r2SCAN run on Ta3NbW2Ag2 [Pmm2] finished: volume = 17.3 Å³/atom